Simulation summary

Mn7S3Te4 (space group Imm2) by GGA-PBEsol (remark: not the ground state) -> total spin moment 33.23 μB/formula unit
SrPt (space group Fd-3m) by r²SCAN -> magnetic moment per formula unit 0.00 μB
Ca4Bi2Te3Br2 (space group P-3m1) by r2SCAN+rVV10 -> magnetic moment 0.00 μB per formula unit
V3Se4 (space group #176) by r²SCAN -> total spin moment 0.00 μB/formula unit
Cd5(BO3)3Br (space group Cm) by LDA -> magnetic moment 0.00 μB/formula unit
Lu5Y2Ir2S2 (space group #44) by GGA-PBE -> magnetic moment 0.00 μB/formula unit
Ba4NiAgO8 (space group #65) by LDA (remark: another spin order may be lower) -> net magnetic moment 0.76 μB per formula unit
Ti4Au2In5 (space group P2/m) by r²SCAN -> total magnetic moment 0.00 μB per formula unit
InBrF2 (space group #12) by optB86b-vdW -> net magnetic moment 0.00 μB/formula unit
MnZn2S3 (space group #119) by r2SCAN+rVV10 -> total magnetic moment 0.00 μB/formula unit
HfMnCoPt (space group #47) by GGA-PBEsol (remark: another spin order may be lower) -> magnetic moment per formula unit 3.76 μB
CoNi3Al4 (space group P4/mmm) by GGA-PBEsol (remark: other calculations of this phase find no net moment) -> total magnetic moment 0.57 μB per formula unit